DFT results

Calculations on NiAu<sub>2</sub>As<sub>2</sub> in P-1 with r2SCAN+rVV10 yield a unit cell volume (Z = 16) of 1339 Å³ and a volume per atom of 16.74 Å³. Calculations on DyGd<sub>2</sub>Ni<sub>7</sub>C<sub>2</sub> in P6<sub>3</sub>/mmc with PBE+U yield a unit cell volume (24 atoms) of 319.9 Å³. Calculations on Pt<sub>3</sub>In<sub>2</sub> in P6<sub>3</sub>/mmc with r²SCAN yield a unit cell volume (Z = 4) of 377.2 Å³. With LDA, we obtain for Mg<sub>2</sub>In<sub>3</sub>As<sub>3</sub> in P4mm a unit cell volume of 171.1 Å³, a number of formula units Z of 1 and a volume per atom of 21.39 Å³. Calculations on full-Heusler TiNi<sub>2</sub>Sn with r2SCAN+rVV10 yield a unit cell volume of 221.1 Å³ and a number of formula units Z of 4. Calculations on IrRhZnSi in F-43m with vdW-DF-C09 yield a unit cell volume (16 atoms) of 209.3 Å³. Calculations on zinc oxide in F-43m with PBE yield a unit cell volume of 98.53 Å³, a number of atoms in the cell of 8 and a volume per atom of 12.32 Å³. With r2SCAN+rVV10, we obtain for tin thiohypodiphosphate in Cc a unit cell volume (Z = 4) of 996.0 Å³ and a volume per atom of 24.90 Å³. Calculations on CoPd3 in P4/nmm with PBEsol yield a unit cell volume of 108.8 Å³ and a number of formula units Z of 2. With optB88-vdW, we obtain for IrRhPt<sub>10</sub> in I4/mmm a unit cell volume (24 atoms) of 372.5 Å³ and a volume per atom of 15.52 Å³. With PBEsol, we obtain for CoCu in P6<sub>3</sub>/mmc a unit cell volume of 43.38 Å³ and a number of atoms in the cell of 4. Calculations on RbKAg2Te2 in P-3m1 with PET-MAD-S 1.6 (machine-learned potential) yield a unit cell volume of 198.0 Å³ and a number of formula units Z of 1. With r2SCAN+rVV10, we obtain for AgSn<sub>4</sub>Se<sub>8</sub> in R-3m a unit cell volume (hexagonal axes, Z = 3) of 1012 Å³ and a volume per atom of 25.95 Å³. With r²SCAN, we obtain for Co<sub>2</sub>FeAl in P4/mmm a unit cell volume of 45.64 Å³ and a number of formula units Z of 1. With r²SCAN, we obtain for Mg<sub>4</sub>Pd<sub>3</sub>Zn in P4/mmm a unit cell volume (Z = 1) of 128.6 Å³ and a volume per atom of 16.08 Å³. With r²SCAN, we obtain for Ra2MgPaO6 in Fm-3m a unit cell volume (40 atoms) of 628.0 Å³. With rSCAN, we obtain for CaIn2 in P63/mmc a unit cell volume of 162.6 Å³ and a number of formula units Z of 2. With r²SCAN, we obtain for Mg<sub>3</sub>CuAu<sub>4</sub> in P4/mmm a unit cell volume of 133.4 Å³ and a number of formula units Z of 1. Calculations on Mo<sub>4</sub>Co<sub>3</sub>Si<sub>5</sub> in Amm2 with r²SCAN yield a unit cell volume (24 atoms) of 292.1 Å³. Calculations on hcp Re in P63/mmc with PBEsol yield a unit cell volume of 29.11 Å³ and a number of atoms in the cell of 2. With PET-OMAD-S (machine-learned potential), we obtain for ScAl<sub>7</sub>N<sub>8</sub> in Cm a unit cell volume of 348.8 Å³ and a number of formula units Z of 2. Calculations on Ba3Sb2 in P-3m1 with PBEsol yield a unit cell volume (5 atoms) of 212.8 Å³. With r²SCAN, we obtain for RuCuBi<sub>2</sub>O<sub>6</sub> in R3 (remark: not the ground state; doubtful) a unit cell volume (hexagonal axes) of 379.6 Å³ and a number of atoms in the cell of 30. With HSE06, we obtain for WMo<sub>2</sub>Mn in F-43m a unit cell volume of 229.2 Å³ and a number of formula units Z of 4. With r²SCAN, we obtain for YNiAg in Cmcm a unit cell volume of 225.1 Å³ and a number of atoms in the cell of 12. With HSE06, we obtain for wurtzite zinc selenide a unit cell volume of 92.80 Å³, a number of formula units Z of 2 and a volume per atom of 23.20 Å³. With PBEsol, we obtain for SrPdAuAs<sub>2</sub> in P4/nmm a unit cell volume of 203.5 Å³ and a number of atoms in the cell of 10. With rev-vdW-DF2, we obtain for Pd<sub>2</sub>In<sub>3</sub> in P-3m1 a unit cell volume of 100.9 Å³ and a number of atoms in the cell of 5. With PBE, we obtain for CaOsBeH<sub>6</sub> in R3m a unit cell volume (hexagonal axes) of 250.3 Å³ and a number of formula units Z of 3. With r²SCAN, we obtain for Pd<sub>9</sub>CuGa<sub>2</sub> in P4/mmm a unit cell volume (12 atoms) of 173.9 Å³. Calculations on RbZr<sub>2</sub>Ir<sub>3</sub>Pd<sub>2</sub>Al<sub>2</sub>As<sub>2</sub> in P6<sub>3</sub>/mmc with r²SCAN yield a unit cell volume (24 atoms) of 455.0 Å³. Calculations on MoPt<sub>2</sub>Co in P4/mmm with OFR2 yield a unit cell volume of 56.21 Å³ and a number of formula units Z of 1.